{"formula": "CsAg₂TaTe₃Se", "sg": "Ama2", "xc": "PBEsol", "volume of the conventional unit cell (Z = 4) [Å³]": 1076}
{"formula": "Pd₆Al₂B", "sg": "Fm-3m", "xc": "r2SCAN", "volume of the conventional unit cell (Z = 4) [Å³]": 504.7}